DFT results

[r2SCAN+rVV10] Mg3Ga2Se6 in R3, no. 146, 300 K: cubic-to-harmonic force ratio in percent at classical thermal displacements = 20, Γ_4ph as a percentage of Γ_total for heat-carrying phonons = 8, percent of lattice heat conduction due to interband phonon tunneling = 2
[r2SCAN+rVV10] magnesium hexafluoroantimonate in P-1, no. 2, 300 K: cubic-to-harmonic force ratio in percent at classical thermal displacements = 17, Γ_4ph as a percentage of Γ_total for heat-carrying phonons = 18, percent of lattice heat conduction due to interband phonon tunneling = 17